DFT results

formula	space group	theory	electron m* (∥ b) [mₑ]	electron effective mass me* along the c direction [mₑ]	me*[100] [mₑ]
RbMnP3O9	Pnma, No. 62	r²SCAN+U	0.53	0.54	0.57